Simulation summary

Formula; Symmetry; Theory; Result
HgCdGeSe4; I-4; r2SCAN+rVV10; "electron density of states mass 0.12 m_e; effective density of conduction states at 300 K 1.1e+18 per cm³; distance to the next conduction band 1.43 eV; hole mass 0.67 m_e; hole density of states mass 1.7 m_e; effective density of valence states at 300 K 5.6e+19 per cm³"
Ga3 N1 O3; #6; r²SCAN; "electron density of states mass 0.26 m_e; effective density of conduction states at 300 K 3.4e+18 per cm³; distance to the next conduction band 2.53 eV; hole mass 5.6 m_e; hole density of states mass 7.5 m_e; effective density of valence states at 300 K 5.2e+20 per cm³"
NaTl2AgF6; R3; r²SCAN; "electron density of states mass 1.2 m_e; effective density of conduction states at 300 K 3.2e+19 per cm³; distance to the next conduction band 2.44 eV; distance to the next valence band 0.00 eV"
C17H12Cl2FeO; P-1; r2SCAN+rVV10; "electron density of states mass 9.3 m_e; effective density of conduction states at 300 K 7.2e+20 per cm³; distance to the next conduction band 0.18 eV; hole density of states mass 25 m_e; effective density of valence states at 300 K 3.2e+21 per cm³; distance to the next valence band 0.00 eV"
Ag2 K2 Pu1 Se4; #12; r2SCAN+rVV10; "electron density of states mass 8.5 m_e; effective density of conduction states at 300 K 6.2e+20 per cm³; distance to the next conduction band of its spin 0.08 eV; hole mass 1.2 m_e; hole density of states mass 2.6 m_e; effective density of valence states at 300 K 1e+20 per cm³"
K2Li4BiSb; Pmm2; r2SCAN+rVV10; "electron density of states mass 0.23 m_e; effective density of conduction states at 300 K 2.8e+18 per cm³; distance to the next conduction band 0.61 eV; hole mass 0.40 m_e; hole density of states mass 0.82 m_e; effective density of valence states at 300 K 1.9e+19 per cm³"
Cd1 O6 Pu1 Rh1; #163; r²SCAN; "electron density of states mass 16 m_e; effective density of conduction states at 300 K 1.6e+21 per cm³; distance to the next conduction band of its spin 0.03 eV; hole mass 3.0 m_e; hole density of states mass 5.3 m_e; effective density of valence states at 300 K 3.1e+20 per cm³"
K3 Sb1 Sm2 Te6; #12; r2SCAN+rVV10; "electron density of states mass 3.1 m_e; effective density of conduction states at 300 K 1.3e+20 per cm³; distance to the next conduction band 0.07 eV; hole mass 1.4 m_e; hole density of states mass 5.0 m_e; effective density of valence states at 300 K 2.8e+20 per cm³"
Ba3 Lu2 Mo1 O9; #164; r²SCAN; "electron density of states mass 4.5 m_e; effective density of conduction states at 300 K 2.4e+20 per cm³; distance to the next conduction band 0.07 eV; hole mass 1.5 m_e; hole density of states mass 2.5 m_e; effective density of valence states at 300 K 1e+20 per cm³"
NaTlTcCl6; P-31c; r2SCAN+rVV10; "electron density of states mass 7.3 m_e; effective density of conduction states at 300 K 4.9e+20 per cm³; distance to the next conduction band of its spin 0.00 eV; hole mass 2.2 m_e; hole density of states mass 3.8 m_e; effective density of valence states at 300 K 1.9e+20 per cm³"
C6H2O2Cl4·3H2O; #2; r2SCAN+rVV10; "electron density of states mass 1.7 m_e; effective density of conduction states at 300 K 5.4e+19 per cm³; distance to the next conduction band 0.12 eV; hole mass 5.4 m_e; hole density of states mass 6.8 m_e; effective density of valence states at 300 K 4.5e+20 per cm³"
As2 Mn2 Sr1; #139; r²SCAN; "electron density of states mass 1.3 m_e; effective density of conduction states at 300 K 3.8e+19 per cm³; distance to the next conduction band of its spin 0.43 eV; hole mass 0.89 m_e; hole density of states mass 2.2 m_e; effective density of valence states at 300 K 8.1e+19 per cm³"